Within DFT (PBE), tetragonal GeSiSn₂ [P-4m2] (+1.2% biaxial strain parallel to (001)) is found to have an energy relative to the unstrained cell of 1.905 meV/atom and a mean in-plane stress, positive in tension of 0.990 GPa.
zinc-blende BP [F-43m] (+1.5% biaxial strain in the (110) plane) was studied in PET-OMAD-S (machine-learned potential), where its energy relative to the unstrained cell equals 6.279 meV/atom and its mean in-plane stress, positive in tension equals 5.675 GPa.